1. tetragonal BiKF4 [P4/mmm]: LDA (remark: without LO-TO splitting) ω_max(Γ) 380 1/cm
2. trigonal Pt2ZrSSe5 [P3m1], uniaxial strain ∥ [0001]: +2.25%, transverse dimensions constant: GFN1-xTB (tight binding) (remark: doubtful: it relaxed to a cell whose proportions differ from the given one's by over 8%; without LO-TO splitting) ω_max(Γ) 258 1/cm
3. Sn3InO [Pm-3m]: LDA (remark: without LO-TO splitting) ω_max(Γ) 98 1/cm
4. B-type Pm2O3: r2SCAN (remark: without LO-TO splitting) ω_max(Γ) 579 1/cm
5. NbRu5CoAl5 [I-4m2]: PBEsol (remark: without LO-TO splitting) ω_max(Γ) 368 1/cm
6. monoclinic AuCs4HCl2 [P2/m], under uniaxial strain of +1% in the [010] direction: PET-MAD-S 1.6 (machine-learned potential) (remark: without LO-TO splitting) ω_max(Γ) 427 1/cm
7. monoclinic GaInS2Se [Cm]: r2SCAN (remark: without LO-TO splitting) ω_max(Γ) 327 1/cm
8. Cu3MoO3F3 [R3]: r2SCAN (remark: without LO-TO splitting) ω_max(Γ) 746 1/cm
9. trigonal VTe2 [P-3m1], strained +2.4% in shear between [1-100] and [0001]: HSE06+D3(BJ) (remark: without LO-TO splitting) ω_max(Γ) 269 1/cm
10. orthorhombic SrBaSi [Pnma]: r2SCAN (remark: without LO-TO splitting) ω_max(Γ) 222 1/cm
11. Cd7S6Se [R3m]: PBEsol (remark: without LO-TO splitting) ω_max(Γ) 294 1/cm
12. TeS [P1]: r2SCAN+rVV10 (remark: without LO-TO splitting) ω_max(Γ) 421 1/cm